First-principles data

formula  symmetry  functional  result
Sc5Ni2Te2  Pnma  r2SCAN  E above hull 0.0 meV/atom; cohesive energy per atom 4.62 eV/atom; D(EF) 0.66 per eV per atom; band-structure Sommerfeld coefficient γ_band 14.04 mJ/(mol K²); density ρ 5.26 g/cc; formation enthalpy with spin-orbit coupling -0.838 eV/atom
Mg3Zn2Ga3  Cmcm  r2SCAN  E above hull 38 meV/atom; cohesive energy per atom 2.20 eV/atom; D(EF) 0.29 per eV per atom; band-structure Sommerfeld coefficient γ_band 5.44 mJ/(mol K²); density ρ 4.73 g/cc
VFe2Rh3  Cmmm  r2SCAN  E above hull 50 meV/atom; cohesive energy per atom 5.32 eV/atom; D(EF) 0.69 per eV per atom; band-structure Sommerfeld coefficient γ_band 9.72 mJ/(mol K²); density ρ 9.74 g/cc
Ca3Pd5Al6  Pmmn  r2SCAN  E above hull 45 meV/atom; cohesive energy per atom 4.21 eV/atom; D(EF) 0.44 per eV per atom; band-structure Sommerfeld coefficient γ_band 14.7 mJ/(mol K²); density ρ 5.25 g/cc
Heusler Fe2CrGa  Fm-3m  r2SCAN  E above hull 189 meV/atom; cohesive energy per atom 3.83 eV/atom; D(EF) 0.53 per eV per atom; band-structure Sommerfeld coefficient γ_band 4.96 mJ/(mol K²); density ρ 7.94 g/cc
RbPtNpS3  Cmcm  r²SCAN+rVV10  E above hull 92 meV/atom; cohesive energy per atom 4.88 eV/atom; D(EF) 0.28 per eV per atom; band-structure Sommerfeld coefficient γ_band 3.90 mJ/(mol K²); density ρ 7.02 g/cc; formation enthalpy with spin-orbit coupling -1.352 eV/atom
NiMn2Te3  P2_1/m  r²SCAN+rVV10  E above hull 38 meV/atom; cohesive energy per atom 3.63 eV/atom; D(EF) 0.39 per eV per atom; band-structure Sommerfeld coefficient γ_band 5.46 mJ/(mol K²); density ρ 6.21 g/cc; formation enthalpy with spin-orbit coupling -0.405 eV/atom
TiNiRhPt  Pmmm  r2SCAN  E above hull 0.0 meV/atom; cohesive energy per atom 5.88 eV/atom; D(EF) 0.36 per eV per atom; band-structure Sommerfeld coefficient γ_band 3.40 mJ/(mol K²); density ρ 12.41 g/cc; formation enthalpy with spin-orbit coupling -0.758 eV/atom
NbV6Sn6  P6/mmm  r2SCAN  E above hull 14 meV/atom; cohesive energy per atom 4.29 eV/atom; D(EF) 0.42 per eV per atom; band-structure Sommerfeld coefficient γ_band 12.7 mJ/(mol K²); density ρ 7.84 g/cc; formation enthalpy with spin-orbit coupling -0.129 eV/atom
NbV2Al  P4/mmm  r2SCAN  E above hull 136 meV/atom; cohesive energy per atom 5.04 eV/atom; D(EF) 0.48 per eV per atom; band-structure Sommerfeld coefficient γ_band 4.52 mJ/(mol K²); density ρ 5.88 g/cc
Hf7AuC5  Cmcm  r2SCAN  E above hull 0.0 meV/atom; cohesive energy per atom 7.59 eV/atom; D(EF) 0.26 per eV per atom; band-structure Sommerfeld coefficient γ_band 7.9 mJ/(mol K²); density ρ 13.35 g/cc; formation enthalpy with spin-orbit coupling -0.985 eV/atom
NbNiAl2  P4/mmm  r2SCAN  E above hull 64 meV/atom; cohesive energy per atom 5.11 eV/atom; D(EF) 0.44 per eV per atom; band-structure Sommerfeld coefficient γ_band 4.16 mJ/(mol K²); density ρ 6.03 g/cc